Crystal  Space group  Functional  Result
C9H7N5  P-1  r2SCAN+rVV10  effective mass of holes in the b direction 2.1 m₀; m* of holes at 26° from the normal to (100) 6.8 m₀; m*_h (13° off [1−11]) 19 m₀
triclinic C20H16Br2  P-1  r2SCAN+rVV10  hole effective mass at 9° from the a axis 3.4 m₀; hole effective mass at 20 degrees from the direction perpendicular to the ab plane 6.2 m₀; hole effective mass at 12° from the normal to the ac plane 16 m₀
orthorhombic RbK2PbCl5  Immm  r2SCAN+rVV10  hole effective mass along the a axis 0.23 m₀; effective mass of holes in the b direction 2.1 m₀
tetragonal NaPb2AcS4  I4/mmm  r2SCAN+rVV10  hole effective mass m_h* in the (001) plane 0.17 m₀; hole effective mass along the c axis 0.22 m₀